DFT results

Crystal  Symmetry  Functional  Result
InGaAs2  Cm  LDA  cell volume V 595.7 Å³; number of formula units Z 6
CoPdSn4  P4/mmm  MACE-MPA-0 (machine-learned potential)  cell volume V 130.7 Å³; number of formula units Z 1
AuAg  P6̄m2, No. 187  GGA-PBE  cell volume V (2 atoms) 35.69 Å³
AuTlBr₄  C2/m, No. 12  vdW-DF-C09  cell volume V 359.4 Å³; number of atoms in the cell 12
Pd₂PtTe₆  C2/m, No. 12  r²SCAN+rVV10  cell volume V (18 atoms) 480.1 Å³; volume per atom 26.67 Å³
Sc5Al2N7  R-3m  r²SCAN  cell volume V (hexagonal axes) 440.4 Å³; number of atoms in the cell 42; volume per atom 10.49 Å³
MoFeCoSi  F4̄3m, No. 216  PET-OMat-S (machine-learned potential)  cell volume V (16 atoms) 194.6 Å³
C₅H₆N₄O  P2₁, No. 4  r²SCAN+rVV10  cell volume V (64 atoms) 553.6 Å³
CuPt-ordered In₀.₅Ga₀.₅Sb  -  CHGNet 0.3.0 (machine-learned potential)  cell volume V (hexagonal axes, 12 atoms) 397.4 Å³; volume per atom 33.12 Å³
AgAl5  P-3m1  GGA-PBEsol  cell volume V (Z = 1) 97.38 Å³
Na2InGaSe4  I-4  LDA  cell volume V 437.1 Å³; number of formula units Z 2; volume per atom 27.32 Å³
Mg₃BeSeTe₃  Pmm2, No. 25  PET-OMAD-S (machine-learned potential)  cell volume V (Z = 1) 227.8 Å³
Ga₃AlP₂As₂  R3m, No. 160  GFN1-xTB (tight binding)  cell volume V (hexagonal axes) 544.7 Å³; number of formula units Z 3; volume per atom 22.70 Å³
BaBeSi₂Te₆  P1, No. 1  r²SCAN+rVV10  cell volume V (Z = 1) 314.2 Å³
InS  Fm3̄m, No. 225  MACE-MPA-0 (machine-learned potential)  cell volume V 180.6 Å³; number of formula units Z 4; volume per atom 22.58 Å³
Pb₂ClF₅  I4mm, No. 107  SevenNet-0 (machine-learned potential)  cell volume V 403.7 Å³; number of atoms in the cell 16